Simulation summary

At the r2SCANh level, Nb3V3O8 (space group P2_1/m, #11) shows a volume of 11.1 Å³/atom. At the r2SCAN+rVV10 level, Ir3AuBi8 (space group R-3, #148) shows a states at Fermi level with spin-orbit coupling of 0.71 per eV per atom. At the RPA, on RPBE's structures level, the (11-20) surface of Si2BAs (space group R3m) (sites: 2) shows an adsorption energy of CO in the RPA of -1.07 eV. According to r2SCAN, Pd4CuSb (space group Cmmm, #65) has an electrons per atom (filled shells, Sb 5p) of 3.2 and a band centre from the Fermi level (filled shells, Sb 5p) of -5.01 eV. At the r2SCAN level, a (0001) slab of CrPd3Cu3 (space group P6_3/m, #176) (4.4-Å-thick slab) (remark: not the ground state) shows a density of states within about 0.2 eV of the Fermi level of 0.710 states/eV per atom, a spin polarisation near the Fermi level of 50.51 % and a largest spin moment on one atom of 3.660 μB. According to r2SCAN, Sr3CrN4 (space group Pmn2_1, #31) has an energy above hull of 169 meV/atom, a cohesive energy of 4.42 eV/atom and a density of 4.24 g/cm³. According to r2SCAN, Nb2PtSi2 (space group C2/m) has a plasma frequency of 1.99 eV, a rms Fermi velocity of 3.63 ×10⁵ m/s, a resistivity times mean free path of 47.3 ×10⁻¹⁶ Ω m², a lowest plasma frequency of 1.71 eV, a highest plasma frequency of 2.22 eV and a resistivity times mean free path along best axis of 39.5 ×10⁻¹⁶ Ω m². At the r2SCAN level, SrCuZn (space group C2/m, #12) (remark: metallic, and in good metals electrons carry most of the heat) shows a bulk over shear modulus of 2.65, a longitudinal sound speed of 3.43 km/s, a transverse sound speed of 1.72 km/s, a mean sound speed of 1.93 km/s, a Debye temperature of 203 K and a minimum lattice thermal conductivity of 0.48 W/(m K).